Simulation summary

When MnPSe3 (space group R-3) (at 600 K) is calculated with r²SCAN+rVV10, the frequency below which heat is carried (50%) is 41 cm-1 and the frequency below which heat is carried (90%) is 77 cm-1.
When TiV3O8 (space group P1) (at 600 K) is calculated with r²SCAN+U, the frequency below which heat is carried (50%) is 85 cm-1 and the frequency below which heat is carried (90%) is 315 cm-1.
We ran r2SCAN on Sr3Al2P4 (space group C2/c) (at 300 K) and found that its frequency below which heat is carried (50%) is 42 cm-1 and its frequency below which heat is carried (90%) is 118 cm-1.
When Pb5ZrTi4O15 (PZT 20/80) (space group Cmm2) (at 300 K) is calculated with r2SCAN, the frequency below which heat is carried (50%) is 43 cm-1 and the frequency below which heat is carried (90%) is 365 cm-1.
We ran r2SCAN on ZnS (zinc monosulfide) (space group P6_3mc) (at 600 K) and found that its frequency below which heat is carried (50%) is 62 cm-1 and its frequency below which heat is carried (90%) is 112 cm-1.
When LiCaSb (space group Pnma) (at 600 K) is calculated with r2SCAN, the frequency below which heat is carried (50%) is 50 cm-1 and the frequency below which heat is carried (90%) is 101 cm-1.
We ran r²SCAN+U on MnGaTaO6 (space group P42nm) (at 600 K) and found that its frequency below which heat is carried (50%) is 67 cm-1 and its frequency below which heat is carried (90%) is 246 cm-1.
When Sr2MnN3 (space group Cmce) (at 300 K) is calculated with r2SCAN, the frequency below which heat is carried (50%) is 59 cm-1 and the frequency below which heat is carried (90%) is 282 cm-1.
When InGaF6 (space group R-3) (at 300 K) is calculated with r2SCAN, the frequency below which heat is carried (50%) is 55 cm-1 and the frequency below which heat is carried (90%) is 156 cm-1.
When YPS4 (yttrium thiophosphate) (space group I4_1/acd) (at 300 K) is calculated with r2SCAN, the frequency below which heat is carried (50%) is 34 cm-1 and the frequency below which heat is carried (90%) is 71 cm-1.
When HfTi3N4 (space group Pm-3m) (at 300 K) is calculated with r2SCAN, the frequency below which heat is carried (50%) is 104 cm-1 and the frequency below which heat is carried (90%) is 187 cm-1.
When Ga3AlP4 (space group P-43m) (at 300 K) is calculated with r2SCAN, the frequency below which heat is carried (50%) is 62 cm-1 and the frequency below which heat is carried (90%) is 116 cm-1.
When ZnAu2O4 (space group I4_1/amd) (at 600 K) is calculated with r2SCAN, the frequency below which heat is carried (50%) is 59 cm-1 and the frequency below which heat is carried (90%) is 177 cm-1.
We ran r²SCAN+rVV10 on CrGeTe3 (space group R-3) (at 300 K) and found that its frequency below which heat is carried (50%) is 38 cm-1 and its frequency below which heat is carried (90%) is 68 cm-1.
When CdInAsS (space group R3m) (at 300 K) is calculated with r²SCAN+rVV10, the frequency below which heat is carried (50%) is 35 cm-1 and the frequency below which heat is carried (90%) is 71 cm-1.
We ran r2SCAN on NaEuGeO4 (space group Pnma) (at 300 K) and found that its frequency below which heat is carried (50%) is 50 cm-1 and its frequency below which heat is carried (90%) is 123 cm-1.